Computed values

According to GAM, PdNiZnIn [F-43m, No. 216] has a volume of the unit cell (16 atoms) of 250.5 Å³.
At the r²SCAN+rVV10 level, Am<sub>3</sub>SbTe<sub>2</sub> [Immm, No. 71] shows a volume of the unit cell (12 atoms) of 390.8 Å³.
According to PET-OMat-S (machine-learned potential), InAlGaP<sub>2</sub>Sb [Cm, No. 8] has a volume of the unit cell of 614.8 Å³ and a number of atoms in the cell of 24.
At the r2SCAN level, Co<sub>3</sub>Ni<sub>5</sub>Sn<sub>4</sub> [P3m1, No. 156] shows a volume of the unit cell (Z = 1) of 165.0 Å³.
According to HSE06, CsAlAsH [P3m1, No. 156] has a volume of the unit cell (Z = 1) of 99.38 Å³.
At the PET-OMat-S (machine-learned potential) level, Sc<sub>4</sub>AlN<sub>5</sub> [I4/m, No. 87] shows a volume of the unit cell of 220.0 Å³ and a number of formula units Z of 2.
According to EAM (force field), L11 NiCu has a volume of the unit cell (hexagonal axes) of 67.96 Å³ and a number of formula units Z of 3.
At the PBEsol level, Co2Pd3Pt3 [Fmmm] (remark: not the ground state) shows a volume of the unit cell (Z = 4) of 444.5 Å³ and a volume per atom of 13.89 Å³.
According to r2SCAN, SrTiSn<sub>3</sub> [P6<sub>3</sub>/mmc, No. 194] has a volume of the unit cell of 265.5 Å³, a number of atoms in the cell of 10 and a volume per atom of 26.55 Å³.
According to TPSS, Al (aluminum) [Pm-3n, No. 223] has a volume of the unit cell (8 atoms) of 132.4 Å³ and a volume per atom of 16.54 Å³.
According to r2SCAN, Ta<sub>4</sub>FeSi [P4/mcc, No. 124] has a volume of the unit cell of 191.8 Å³ and a number of formula units Z of 2.
According to PBEsol, BaScGeF [P4/nmm, No. 129] has a volume of the unit cell of 196.3 Å³ and a number of formula units Z of 2.